According to r2SCAN+rVV10, BiSc3Te2 in Immm has a shear elastic modulus of 36.4 GPa, a Young's modulus of 92.7 GPa, a Poisson's ratio ν of 0.27, a density ρ of 6.45 g/cc, a K of 68.1 GPa and a universal elastic anisotropy (AU) of 1.9.
According to r²SCAN, Hf3ZrN4 in P63/mmc, #194 has a shear elastic modulus of 173 GPa and a Young's modulus of 429 GPa.
According to r²SCAN, Li2AgGe in R-3m, #166 has a shear elastic modulus of 33.0 GPa, a Young's modulus of 83.1 GPa, a Poisson's ratio ν of 0.26, a density ρ of 5.31 g/cc, a K of 56.8 GPa and a universal elastic anisotropy (AU) of 3.2.
At the r²SCAN level, CdZnGe2AsP3 in P1, #1 shows a shear elastic modulus of 43 GPa and a Young's modulus of 109 GPa.
According to r²SCAN, FeNi2B in Pnma, #62 has a shear elastic modulus of 80 GPa and a Young's modulus of 214 GPa.
According to r2SCAN+rVV10, Sr2Pd2Bi in Immm has a shear elastic modulus of 21.5 GPa, a Young's modulus of 57.7 GPa, a Poisson's ratio ν of 0.34, a density ρ of 7.71 g/cc, a K of 58.6 GPa and a universal elastic anisotropy (AU) of 1.6.
At the r²SCAN level, CrTi6S12 in C2/m, #12 shows a shear elastic modulus of 41.7 GPa, a Young's modulus of 99.0 GPa, a Poisson's ratio ν of 0.19, a density ρ of 3.40 g/cc, a K of 48.3 GPa and a universal elastic anisotropy (AU) of 0.99.
At the r2SCAN+U level, CrF3 in Pnma, #62 shows a shear elastic modulus of 45.9 GPa, a Young's modulus of 103 GPa, a Poisson's ratio ν of 0.12, a density ρ of 3.79 g/cc, a K of 43.3 GPa and a universal elastic anisotropy (AU) of 2.9. In experiments on CrF3 (R-3c), the density is 3.78 g/cm³ (specific gravity, anhydrous) and the bulk modulus is 29.2 GPa.
At the r²SCAN level, Y5Pd4Ag in P4/mmm, #123 shows a shear elastic modulus of 31.3 GPa, a Young's modulus of 84.2 GPa, a Poisson's ratio ν of 0.35, a density ρ of 7.42 g/cc, a K of 90.8 GPa and a universal elastic anisotropy (AU) of 0.02.
According to r²SCAN, Sr2AuZn in Amm2, #38 has a shear elastic modulus of 13.4 GPa, a Young's modulus of 35.4 GPa, a Poisson's ratio ν of 0.32, a density ρ of 5.99 g/cc, a K of 32.9 GPa and a universal elastic anisotropy (AU) of 0.27.
According to r²SCAN, ScCu6Si2 in P4/mmm, #123 has a shear elastic modulus of 48.0 GPa, a Young's modulus of 129 GPa, a Poisson's ratio ν of 0.35, a density ρ of 6.75 g/cc, a K of 138 GPa and a universal elastic anisotropy (AU) of 2.6.
At the r²SCAN level, BaAg2Al4 in Cmmm, #65 shows a shear elastic modulus of 19.7 GPa, a Young's modulus of 53.1 GPa, a Poisson's ratio ν of 0.35, a density ρ of 5.09 g/cc, a K of 58.7 GPa and a universal elastic anisotropy (AU) of 4.9.